Computed values

La6As2P3Se [C2/m] was studied in r2SCAN+rVV10, where its permittivity at 633 nm (ε1) equals 8.7 and its permittivity at 633 nm (ε2) equals 7.0.
Mg$_2$Rh$_4$GaGe [P4/mmm] was studied in DFT (r2SCAN), where its permittivity at 633 nm (ε1) equals 1.2 and its permittivity at 633 nm (ε2) equals 18.
ZrIr [Cmcm] was studied in DFT (r2SCAN), where its permittivity at 633 nm (ε1) equals 4.6 and its permittivity at 633 nm (ε2) equals 23.
HfNiGa$_2$ [Cmcm] was studied in DFT (r2SCAN), where its permittivity at 633 nm (ε1) equals 0.99 and its permittivity at 633 nm (ε2) equals 22.
Within DFT (r2SCAN), PrAgAl$_2$ [R$\bar{3}$m] is found to have a permittivity at 633 nm (ε1) of 4.4 and a permittivity at 633 nm (ε2) of 22.
Ca$_2$IrAu [P4/mmm] was studied in DFT (r2SCAN), where its permittivity at 633 nm (ε1) equals -12 and its permittivity at 633 nm (ε2) equals 16.
Within r2SCAN+rVV10, La$_4$GeSbTe$_2$ [P2/m] is found to have a permittivity at 633 nm (ε1) of 7.3 and a permittivity at 633 nm (ε2) of 6.7.
Within DFT (r2SCAN), LaNb$_6$Sn$_6$ [P6/mmm] is found to have a permittivity at 633 nm (ε1) of 2.5 and a permittivity at 633 nm (ε2) of 19.
Within DFT (r2SCAN), Rh$_2$AgB [P$\bar{3}$m1] is found to have a permittivity at 633 nm (ε1) of -6.9 and a permittivity at 633 nm (ε2) of 13.
Within DFT (r2SCAN), SrPd$_3$Tl$_2$ [P6/mmm] is found to have a permittivity at 633 nm (ε1) of -6.2 and a permittivity at 633 nm (ε2) of 15.
Within DFT (r2SCAN), RuRh$_2$Pd [R$\bar{3}$m] is found to have a permittivity at 633 nm (ε1) of -33 and a permittivity at 633 nm (ε2) of 31.
Sc$_2$RuCuGa$_4$ [Amm2] was studied in DFT (r2SCAN), where its permittivity at 633 nm (ε1) equals 1.0 and its permittivity at 633 nm (ε2) equals 22.